crystal	symmetry	system	experiment	theory	result
Au2Sb	C2/m	-	-	r2SCAN	shear modulus 18.5 GPa; E-modulus 52.1 GPa; Poisson's ratio 0.41; density ρ 13 g/cm³; K 93.4 GPa; universal elastic anisotropy index 3.6
C2H8NBr	P2_1/m	-	-	r2SCAN+rVV10	carbon 2p occupation number per atom 3.1; occupied C 2p band center relative to the valence band maximum -4.52 eV; hydrogen 1s occupation number per atom 0.6; occupied H 1s band center relative to the valence band maximum -5.50 eV; nitrogen 2p occupation number per atom 3.9; occupied N 2p band center relative to the valence band maximum -7.50 eV
Pt3ZrTeSe7	P3m1	at p = 2 GPa	-	GFN1-xTB (tight binding)	DOS near EF (about ±0.4 eV) 0.690 states/eV per atom
V4SiC2	Cmcm	neutral silicon-site vacancy, Si-rich chemical potentials	-	r2SCAN	unrelaxed E_form 2.37 eV; total magnetic moment change ΔM 0.0 μ_B
MoNbCN	P2_1/m	-	-	r2SCAN	E_f -0.54 eV atom⁻¹
Na2GaPuBr6	R3	-	-	r2SCAN+rVV10	magnitude of the spin contribution to the plutonium magnetic moment in the presence of SOC 4.64 μ_B; total spin magnetic moment with spin-orbit coupling 4.86 μB per formula unit
YTe2	Immm	-	-	r2SCAN+rVV10	absorption cross section per unit volume of a small sphere in water from 400 to 700 nm 13 μm²/μm³; absorption cross section per unit volume of a small sphere in water from 700 to 1350 nm 4.5 μm²/μm³
CaAgF6	C2/m	-	-	r2SCAN	EFG tensor eigenvalue Vzz for Ag 13.4 ×10²¹ V/m²; ηQ(Ag) 0.30; EFG tensor eigenvalue Vzz for Ca 2.34 ×10²¹ V/m²; ηQ(Ca) 0.42; absolute value of the nuclear quadrupole coupling constant of calcium 2.31 MHz; maximum calcium nuclear quadrupole resonance (NQR) frequency 0.486 MHz
C2H5ClN6PbS	P21/c	-	-	r2SCAN+rVV10	energy above hull (E_hull) 268 meV per atom; E_coh per atom 4.09 eV atom⁻¹; density ρ 3.36 g/cm³; formation energy E_f calculated with spin–orbit coupling (SOC) -0.111 eV atom⁻¹
Pt4In	I4/m	-	-	r2SCAN	ρλ along the worst axis 14.0 ×10⁻¹⁶ Ω m²
monolayer WSe2 on VSe2	-	-	-	r2SCAN+rVV10	Wad (unrelaxed) 0.354 J/m2; height of the monolayer above the substrate surface 3.25 Å; contact work function 5.22 eV; vacuum level (VL) shift due to the added sheet -0.241 eV
MgSe	P-43m	-	MgSe (rock salt, Fm-3m): electronic permittivity = 5.9	r2SCAN	ε_elec from r2SCAN 3.84